Formula, Symmetry, System, Functional, Remark, Result
SrZn(CO3)2, R-3, -, r2SCAN, -, bulk modulus 90.0 GPa
Ra₂BiAmO₆, "C2/m, no. 12", -, r2SCAN, -, formation energy per atom -2.5 eV/atom
Zr₆PtGa, "Pm-3, no. 200", -, r2SCAN, the magnetic order is undecided, maximum local magnetic moment 0.04 μB; volume magnetization μ_0M 0.03 T; Fermi-level spin polarization magnitude 3 %; energy of the lowest non-ferromagnetic order relative to the ferromagnetic state 0.0 meV per magnetic atom
WMoS4, Amm2, W vacancy, r2SCAN+rVV10 with HSE06 band edges, further charges may be stable, zero-phonon line for hole capture in charge state -2 0.79 eV; relaxation energy for hole capture in charge state -2 0.04 eV; PL peak position for radiative hole capture by the -2 charge state 0.75 eV; luminescence band width at 300 K for capture of a hole by the defect with charge -2 0.11 eV